First-principles data

r²SCAN+rVV10 run on BaCO3 (100) on top of trigonal La2O3 (0001) finished: interface separation energy = 0.76 J/m^2, d_min (film–substrate) = 2.60 Å, interface dipole = -0.65 eV
r²SCAN+rVV10 run on SnO (001) on top of PbSe (100) finished: interface separation energy = 0.33 J/m^2, d_min (film–substrate) = 3.50 Å
r²SCAN+rVV10 run on Ti-ended TiB2 (0001) covered by TiAl (101) finished: work of interfacial separation per unit area = 4.33 J/m^2, W_adh (upper limit 2 × metal surface energy) = 4.09 J/m^2, Young contact angle θY = 0 deg, equilibrium interface separation deq = 2.40 Å
r²SCAN+rVV10 run on Sb2S3 (100) on top of AgInSe2 (101) finished: interface separation energy = 0.234 J/m^2, d_min (film–substrate) = 2.65 Å, interface dipole = -0.446 eV
r²SCAN+rVV10 run on HfTe3 (001) on top of PrSF (001) (remark: this method failed a lab check: work of separation) finished: interface separation energy = 0.396 J/m^2
r²SCAN+rVV10 run on Pt2Si (112) covered by Fe (110) finished: work of interfacial separation per unit area = 4.16 J/m^2, W_adh (upper limit 2 × metal surface energy) = 4.16 J/m^2, Young contact angle θY = 62 deg, equilibrium interface separation deq = 2.05 Å
r²SCAN+rVV10 run on monoclinic BiVO4 (010) on top of cubic ZnS (110) finished: interface separation energy = 0.610 J/m^2, d_min (film–substrate) = 2.04 Å, interface dipole = -0.317 eV
r²SCAN+rVV10 run on ScPt3 (100) on top of CoCr2O4 (100) (remark: this method failed a lab check: work of separation) finished: interface separation energy = 2.74 J/m^2
r²SCAN+rVV10 run on Ni (110) on top of cubic CdSe (110) (remark: this method failed a lab check: work of separation) finished: interface separation energy = 1.93 J/m^2
r²SCAN+rVV10 run on P3121 Te(10-10) on C2/c Li3TaO4(001) finished: interface separation energy = 0.32 J/m^2, d_min (film–substrate) = 2.89 Å, interface dipole = -0.24 eV
r²SCAN+rVV10 run on NiB (010) on top of Cu2ZnSiS4 (010) (remark: this method failed a lab check: work of separation) finished: interface separation energy = 1.10 J/m^2
r²SCAN+rVV10 run on MgCl2 (0001) on top of WSe2 (0001) finished: interface separation energy = 0.213 J/m^2, d_min (film–substrate) = 3.52 Å, interface dipole = -0.0379 eV